{"formula": "orthorhombic In₄RhBa", "sg": "#51", "xc": "r2SCAN meta-GGA", "occupation n_5p per Ba atom": 5.9, "E_F-referenced center of mass of the occupied Ba 5p partial DOS [eV]": -13.75, "occupation n_4d per Rh atom": 8.5, "E_F-referenced center of mass of the occupied Rh 4d partial DOS [eV]": -2.28, "occupation n_5s per In atom": 1.2, "E_F-referenced center of mass of the occupied In 5s partial DOS [eV]": -5.36}
{"formula": "cubic Fe₄VZr", "sg": "#216", "xc": "r2SCAN meta-GGA", "occupation n_4d per Zr atom": 3.3, "E_F-referenced center of mass of the occupied Zr 4d partial DOS [eV]": -2.60, "occupation n_3d per V atom": 3.8, "E_F-referenced center of mass of the occupied V 3d partial DOS [eV]": -2.13, "occupation n_3d per Fe atom": 6.8, "E_F-referenced center of mass of the occupied Fe 3d partial DOS [eV]": -2.68}
{"formula": "tetragonal NbTaLaGe₂", "sg": "#119", "xc": "r2SCAN meta-GGA", "occupation n_5d per La atom": 2.1, "E_F-referenced center of mass of the occupied La 5d partial DOS [eV]": -2.63, "occupation n_4f per La atom": 0.2, "E_F-referenced center of mass of the occupied La 4f partial DOS [eV]": -1.79, "occupation n_5d per Ta atom": 4.0, "E_F-referenced center of mass of the occupied Ta 5d partial DOS [eV]": -1.97}
{"formula": "tetragonal PtLaSiN", "sg": "#129", "xc": "r2SCAN meta-GGA", "occupation n_3p per Si atom": 2.4, "E_F-referenced center of mass of the occupied Si 3p partial DOS [eV]": -5.03, "occupation n_2p per N atom": 4.1, "E_F-referenced center of mass of the occupied N 2p partial DOS [eV]": -4.11}
{"formula": "monoclinic FeGeP₆", "sg": "#12", "xc": "r2SCAN meta-GGA", "occupation n_3p per P atom": 3.4, "E_F-referenced center of mass of the occupied P 3p partial DOS [eV]": -4.95}
{"formula": "Y2O2Te", "sg": "I4/mmm", "xc": "r2SCAN meta-GGA", "occupation n_5p per Te atom": 4.8, "tellurium 5p band centre (filled states only, valence band top at zero) [eV]": -2.02}
{"formula": "tetragonal InPd₂Zr₂", "sg": "#127", "xc": "r2SCAN meta-GGA", "occupation n_5p per In atom": 2.4, "E_F-referenced center of mass of the occupied In 5p partial DOS [eV]": -2.66}
{"formula": "Ti6CTe", "sg": "R-3m", "xc": "r2SCAN meta-GGA", "occupation n_5p per Te atom": 4.3, "E_F-referenced center of mass of the occupied Te 5p partial DOS [eV]": -5.44}